crystal & symmetry & method & remark & result \\
\hline
BiCl2F & No. 11 & r²SCAN+rVV10 & - & volume of the conventional unit cell 167.8 Å³; number of atoms in the cell 8 \\
BaLiS3Sm & No. 62 & r2SCAN & - & volume of the conventional unit cell 591.1 Å³; number of formula units Z 4 \\
CdI2-type Cl2V & - & MS2 & - & volume of the conventional unit cell (Z = 1) 69.60 Å³ \\
ordered Ga0.4Al0.6Sb & No. 8 & optPBE-vdW & - & volume of the conventional unit cell (20 atoms) 609.2 Å³; volume per atom 30.46 Å³ \\
CoMo3 & No. 65 & EAM (force field) & doubtful: it relaxed to a cell whose proportions differ from the given one's by over 8% & volume of the conventional unit cell (Z = 2) 118.7 Å³ \\
TiTa4Mn5 & P4/mmm & r2SCAN & - & volume of the conventional unit cell (10 atoms) 139.0 Å³ \\
As2Se2SnTi & No. 44 & PBE & - & volume of the conventional unit cell 267.5 Å³; number of formula units Z 2 \\
Ir2La4Ru & No. 12 & r2SCAN & - & volume of the conventional unit cell 357.1 Å³; number of atoms in the cell 14 \\
Au3Al & Pm-3m & PET-OMAD-S (machine-learned potential) & - & volume of the conventional unit cell 65.75 Å³; number of formula units Z 1; volume per atom 16.44 Å³ \\
Al2Se4Sr & No. 70 & r2SCAN & - & volume of the conventional unit cell (Z = 32) 6050 Å³; volume per atom 27.01 Å³ \\
rock-salt MgS & No. 225 & r²SCAN+rVV10 & - & volume of the conventional unit cell (8 atoms) 139.2 Å³; volume per atom 17.40 Å³ \\
In3N5Sc2 & No. 166 & PBEsol & - & volume of the conventional unit cell (hexagonal axes) 365.3 Å³; number of formula units Z 3 \\
Pb3ZrTi2O9 & Pm & PET-MAD-S 1.6 (machine-learned potential) & - & volume of the conventional unit cell (Z = 1) 202.0 Å³ \\
CsLaSe2 & No. 166 & r²SCAN+rVV10 & - & volume of the conventional unit cell (hexagonal axes) 428.9 Å³; number of atoms in the cell 12; volume per atom 35.74 Å³ \\
LuS2 & No. 2 & r2SCAN & - & volume of the conventional unit cell 133.4 Å³; number of atoms in the cell 6 \\
Pb3Si & R3m & optB86b-vdW & - & volume of the conventional unit cell (hexagonal axes) 432.6 Å³; number of formula units Z 3 \\